Calculated properties

With DFT (PBEsol), we obtain for AlGa3O4F4 in P-6m2, No. 187 a volume of the conventional unit cell (12 atoms) of 136.7 Å³.
Calculations on Ge5SnSe4Te2 in Pmm2, No. 25 with PET-OMAD-S (machine-learned potential) yield a volume of the conventional unit cell of 284.3 Å³, a number of atoms in the cell of 12 and a volume per atom of 23.69 Å³.
With DFT (PBE), we obtain for cubic SrF2 in Fm-3m a volume of the conventional unit cell (12 atoms) of 200.0 Å³.
With PET-OMAD-S+D3(BJ) (machine-learned potential), we obtain for BiSb3Te6 in Cm, No. 8 a volume of the conventional unit cell of 601.9 Å³ and a number of formula units Z of 2.
Calculations on CdZnSi2P4 in I-4 with r2SCAN+D3(BJ) yield a volume of the conventional unit cell (16 atoms) of 316.3 Å³ and a volume per atom of 19.77 Å³.
With DFT (PBEsol), we obtain for CaPbSn2O6 in Pmm2, No. 25 a volume of the conventional unit cell of 135.1 Å³, a number of atoms in the cell of 10 and a volume per atom of 13.51 Å³.
With rigid-ion Morse (force field), we obtain for Zn4SnSiO8 in F-43m, No. 216 a volume of the conventional unit cell of 586.5 Å³ and a number of atoms in the cell of 56.
Calculations on LuVBi2 in P2_1/m, No. 11 with r2SCAN+rVV10 yield a volume of the conventional unit cell of 1289 Å³ and a number of formula units Z of 12.
With r2SCAN meta-GGA, we obtain for Ba4BiCl5 in Immm, No. 71 a volume of the conventional unit cell (20 atoms) of 774.0 Å³.
Calculations on Mg2YPd3 in P4/mmm, No. 123 with HSE12s yield a volume of the conventional unit cell of 107.2 Å³ and a number of formula units Z of 1.
Calculations on Nb2Mo5Co in Pmmm, No. 47 with PET-OMat-S (machine-learned potential) yield a volume of the conventional unit cell (8 atoms) of 126.4 Å³.
With PET-OMAD-S (machine-learned potential), we obtain for LaMg5 in F-43m, No. 216 a volume of the conventional unit cell (Z = 4) of 614.5 Å³.